Calculations on ScCo4Ga8 (space group No. 139) with DFT-r2SCAN yield a unit-cell volume of 356.7 Å³ and a number of formula units Z of 2.
Calculations on LaIrGe3 (space group I4mm) with PET-OMat-S (machine-learned potential) yield a unit-cell volume (10 atoms) of 204.1 Å³ and a volume per atom of 20.41 Å³.
With PET-OMAD-S (machine-learned potential), we obtain for TiMo2TaSi4 (space group No. 25) a unit-cell volume of 116.8 Å³ and a number of formula units Z of 1.
With DFT-r2SCAN, we obtain for Pd6Cu5S (space group No. 71) a unit-cell volume of 322.3 Å³ and a number of atoms in the cell of 24.
With DFT-r2SCAN, we obtain for Ca3Zn2Al7 (space group No. 166) a unit-cell volume (hexagonal axes) of 711.4 Å³ and a number of formula units Z of 3.
With DFT-PBEsol, we obtain for TiAl2 (space group No. 65) a unit-cell volume (12 atoms) of 186.8 Å³ and a volume per atom of 15.56 Å³.
With DFT-PBEsol, we obtain for ordered Cd0.5Mg0.5Se (space group No. 160) a unit-cell volume (hexagonal axes, 12 atoms) of 326.1 Å³ and a volume per atom of 27.17 Å³.
With r2SCAN+rVV10, we obtain for Th5CdAs4 (space group No. 166) a unit-cell volume (hexagonal axes) of 834.3 Å³ and a number of formula units Z of 3.